Calculated properties

According to r2SCAN+rVV10 shifted to the HSE06 gap, C24H34Cl2N4NiO4P2S4 (P-1) has a refractive index at long wavelengths of 1.70, an electronic permittivity of 2.88, a refractive index at 589 nm of 1.72, a birefringence at long wavelengths of 0.234, a birefringence at 589 nm of 0.256 and a Abbe number of 36.
According to r2SCAN meta-GGA, trigonal S4SeZn5 (P3m1, #156) has a mean phonon frequency (Zn) of 150 cm-1, a mean phonon frequency (Se) of 169 cm-1 and a mean phonon frequency (S) of 269 cm-1.
According to rVV10, a two-dimensional structure of monoclinic AsGeSe (C2/m, #12) (2 layers) has a cleavage energy of 0.46 J/m2.
At the r2SCAN meta-GGA level, CaAl2P2 (P63/mmc) shows an electron mass (in the ab plane) of 0.26 m_e and an electron mass (along c) of 2.7 m_e.